* CaAgCrF6 [P-31c]: r2SCAN+U magnetic moment per atom 0.33 μ_B/atom